Simulation summary

BaScAu (101) [P4/nmm], 12.1 Å film; AM05; density of electronic states g(E) within roughly 0.2 eV on either side of the Fermi level 1.331 states/eV per atom
Co2N [Pnnm]; PBEsol; density of electronic states g(E) within roughly 0.2 eV on either side of the Fermi level 0.876 states/eV per atom
VPd [Pmma]; LDA; density of electronic states g(E) within roughly 0.2 eV on either side of the Fermi level 1.172 states/eV per atom; mean Fermi speed 2.833 10⁵ m/s
Zr2CoSi2 [Immm], on the lattice of Zr2PdSi2; LDA; density of electronic states g(E) within roughly 0.2 eV on either side of the Fermi level 0.739 states/eV per atom
NbMo6 (10-10) [R-3], 6.8 Å film; r²SCAN+SOC; density of electronic states g(E) within roughly 0.2 eV on either side of the Fermi level 0.979 states/eV per atom
Zr5Ru (110) [P4/mmm], 9.2 Å film; EV93; density of electronic states g(E) within roughly 0.2 eV on either side of the Fermi level 1.199 states/eV per atom
Zr3Ga4 [Immm]; mTASK; density of electronic states g(E) within roughly 0.2 eV on either side of the Fermi level 0.374 states/eV per atom
BaLa3Pd [Pm-3m], on the lattice of BaSr3Pd; HSE06; density of electronic states g(E) within roughly 0.2 eV on either side of the Fermi level 1.977 states/eV per atom